Calculations on monoclinic RbGeH (space group No. 11) with r2SCAN meta-GGA yield a cell volume of 152.1 Å³ and a number of atoms in the cell of 6. Calculations on tetragonal Ti2NaCAs (space group No. 99) with DFT (PBEsol) yield a cell volume (5 atoms) of 95.17 Å³. Calculations on hexagonal Sn4Li (space group No. 187) with r2SCAN meta-GGA yield a cell volume of 125.5 Å³ and a number of formula units Z of 1. Calculations on rhombohedral HfSr4O6 (space group No. 167) with r2SCAN meta-GGA yield a cell volume (hexagonal axes, 66 atoms) of 1034 Å³. With r2SCAN meta-GGA, we obtain for tetragonal CrNb2B2 (space group No. 127) a cell volume (10 atoms) of 114.2 Å³. With HSE06 hybrid DFT, we obtain for Ti2CoAl2 (space group P-1) a cell volume of 72.24 Å³ and a number of formula units Z of 1. Calculations on trigonal Mo3InN5 (space group No. 156) with r2SCAN meta-GGA yield a cell volume (9 atoms) of 99.36 Å³. With DFT (PBEsol), we obtain for monoclinic WBa2O3F4 (space group No. 9) a cell volume (Z = 4) of 616.0 Å³. Calculations on CoPtNi2N (space group P4/mmm) with DFT (PBEsol) (remark: not the ground state) yield a cell volume of 52.72 Å³, a number of formula units Z of 1 and a volume per atom of 10.54 Å³. Calculations on orthorhombic Ni3Co3Fe2 (space group No. 47) with DFT-LDA yield a cell volume (8 atoms) of 81.50 Å³ and a volume per atom of 10.19 Å³. With rVV10, we obtain for HfV2S4Se2 (space group P-3m1) a cell volume (Z = 1) of 186.5 Å³. With r2SCAN meta-GGA, we obtain for CuS (space group R-3m) a cell volume (hexagonal axes, 48 atoms) of 837.1 Å³.